Calculated properties

MnFe3Pd12 (P4/mmm); DFT (r2SCAN); stiffness matrix element C<sub>11</sub> 238 GPa; stiffness matrix element C<sub>12</sub> 153 GPa; stiffness matrix element C<sub>13</sub> 152 GPa; stiffness matrix element C<sub>33</sub> 238 GPa; stiffness matrix element C<sub>44</sub> 94.5 GPa; stiffness matrix element C<sub>66</sub> 95.2 GPa
monoclinic Sr<sub>2</sub>PdPt (No. 11); DFT (r2SCAN); stiffness matrix element C<sub>46</sub> 1.1 GPa